Hf3ZrO8 [P-1]; DFT-r2SCAN; band gap's slope at 300 K (by vibrations at a fixed lattice) -0.48 meV/K; band gap's zero point shift (by vibrations at a fixed lattice) -482 meV; band gap's shift at 300 K (by vibrations at a fixed lattice) -554 meV
half-Heusler TiRhBi; DFT-r2SCAN; band gap's slope at 300 K (by vibrations at a fixed lattice) -0.24 meV/K; band gap's zero point shift (by vibrations at a fixed lattice) -35 meV; band gap's shift at 300 K (by vibrations at a fixed lattice) -87 meV